First-principles data

Formula; Space group; Case; Functional; Result
CsGaMo2O8; P-3m1; -; DFT-r2SCAN; "m_n* parallel to the (001) plane 3.2 m0; effective electron mass in the c direction 14 m0"
Sc4GeS3; I4/mmm; -; DFT-r2SCAN; "volumetric mass density 3.90 g/cm3; energy above the convex hull of competing phases -6 meV atom⁻¹; E_coh 5.46 eV per atom; D(E_F) 0.37 per eV per atom"
Cs3Pb2CuF9; C2/m; -; r2SCAN+U; net magnetic moment μ 0.00 Bohr magnetons per atom
GaAl3N4; Cm; Ga vacancy, in the growth that favours it most; r2SCAN with HSE06 band edges; "formation energy (charge +3, Fermi level at VBM) 4.68 eV; formation energy (charge +2, Fermi level at VBM) 6.08 eV; formation energy (charge 0, Fermi level at VBM) 7.09 eV; formation energy (charge -1, Fermi level at VBM) 9.13 eV; formation energy (charge -2, Fermi level at VBM) 11.60 eV; formation energy (charge -3, Fermi level at VBM) 14.83 eV"